We ran r2SCAN on tetragonal Cu2MnInS4 (I-42m) (at T = 300 K) (remark: metallic, and in good metals electrons carry most of the heat; the lattice part leaves out scattering by electrons, so may be too high) and found that its κL along a is 12 W/m-K, its lattice contribution to the b-axis thermal conductivity is 12 W/m-K and its lattice thermal conductivity along the c axis is 10 W/m-K.